First-principles data

[DFT-PBEsol] NiHf [P4/nmm]: volume of the unit cell (4 atoms) = 62.49 Å³
[PET-OMat-S (machine-learned potential)] VO₂ [Fm3̄m]: volume of the unit cell = 111.0 Å³, number of formula units Z = 4, volume per atom = 9.249 Å³
[PET-MAD-S 1.6 (machine-learned potential)] β-Sn₃N₄ [P6₃/m]: volume of the unit cell = 234.6 Å³, number of atoms in the cell = 14
[DFT (r2SCAN)] Li₃B₂C₄ [P6̄m2]: volume of the unit cell (9 atoms) = 65.43 Å³, volume per atom = 7.270 Å³
[DFT (r2SCAN)] In₂Au₅Ba [Immm]: volume of the unit cell = 376.5 Å³, number of atoms in the cell = 16
[DFT-PBEsol] HgLaSbS [R3̄m]: volume of the unit cell (hexagonal axes, 24 atoms) = 669.6 Å³
[DFT (r2SCAN)] Pt₆Pd₂GeSi₇ [Pm]: volume of the unit cell = 244.3 Å³, number of atoms in the cell = 16
[WC] Bi2O2Se [I4/mmm]: volume of the unit cell (Z = 2) = 182.2 Å³
[DFT-PBEsol] AlGaBaSe₄ [P4/nbm]: volume of the unit cell (Z = 2) = 391.9 Å³
[DFT (r2SCAN)] GaAl4N5 [R3m]: volume of the unit cell (hexagonal axes) = 318.3 Å³, number of atoms in the cell = 30
[MACE-MPA-0 (machine-learned potential)] In₂CuAgS₄ [P1]: volume of the unit cell (16 atoms) = 376.5 Å³, volume per atom = 23.53 Å³
[PET-OMat-S (machine-learned potential)] Zr₂Hf₂CN [Cmmm]: volume of the unit cell (Z = 2) = 195.2 Å³
[SOGGA] NiTe₂ [Pa3̄]: volume of the unit cell (12 atoms) = 246.7 Å³
[DFT (r2SCAN)] W3SiGe5 [C2]: volume of the unit cell = 266.1 Å³, number of formula units Z = 2
[hybrid DFT (HSE06)] CuRu₅W₂ [Amm2]: volume of the unit cell = 218.2 Å³, number of atoms in the cell = 16
[r²SCAN+rVV10] C₁₇H₁₂MnNO₄ [P1̄]: volume of the unit cell (70 atoms) = 717.5 Å³, volume per atom = 10.25 Å³
[r²SCAN+D3(BJ)] KMg4Sb3 [R-3m]: volume of the unit cell (hexagonal axes) = 713.0 Å³, number of atoms in the cell = 24
[OFR2] Ti2InN [R-3m]: volume of the unit cell (hexagonal axes, Z = 3) = 169.8 Å³, volume per atom = 14.15 Å³
[DFT (r2SCAN)] Cu₂TiZr₃ [P4mm]: volume of the unit cell = 109.5 Å³, number of formula units Z = 1
[DFT-PBEsol] GaIn₃Se₄ [I4̄2m]: volume of the unit cell = 408.7 Å³, number of formula units Z = 2
[r²SCAN+rVV10] Pd₃V₄ [P6/mmm]: volume of the unit cell (7 atoms) = 99.50 Å³
[DFT (r2SCAN)] InScS₃ [Pnma]: volume of the unit cell = 513.4 Å³, number of atoms in the cell = 20
[DFT-PBEsol] fcc Au: volume of the unit cell = 67.93 Å³, number of atoms in the cell = 4, volume per atom = 16.98 Å³
[DFT-PBEsol] InRh₂La₂ [Cmce]: volume of the unit cell = 454.2 Å³, number of formula units Z = 4
[DFT (r2SCAN)] Sn₃GaPt₂Ca₂ [Cm]: volume of the unit cell (16 atoms) = 350.2 Å³
[r²SCAN+U] CoNi₃CaO₈ [R3̄m]: volume of the unit cell (hexagonal axes) = 447.3 Å³, number of formula units Z = 3
[DFT (LDA)] HfGeSi₂N₄O₂ [P1]: volume of the unit cell = 136.8 Å³, number of atoms in the cell = 10
[DFT (r2SCAN)] AgCs₅O₂Te [P4/mmm]: volume of the unit cell (Z = 1) = 353.1 Å³, volume per atom = 39.23 Å³
[HISS] Cd₂Mg₂Se₂TeS [P1]: volume of the unit cell = 223.0 Å³, number of formula units Z = 1
[DFT (LDA)] Zn₂Sn₂SrBaSb₄ [Cm]: volume of the unit cell = 569.6 Å³, number of formula units Z = 2, volume per atom = 28.48 Å³
[DFT (LDA)] LaGaSi [P-6m2]: volume of the unit cell = 64.18 Å³, number of atoms in the cell = 3, volume per atom = 21.39 Å³
[DFT (LDA)] ZrHfSe2Te2 [P2/m]: volume of the unit cell = 152.8 Å³, number of atoms in the cell = 6